Ir2 V2 Y1 (space group I4/mmm, No. 139)
functional: r²SCAN
small-sphere absorption in water over the 400–700 nm range: 13 μm²/μm³
small-sphere absorption in water over the 700–1350 nm range: 5.4 μm²/μm³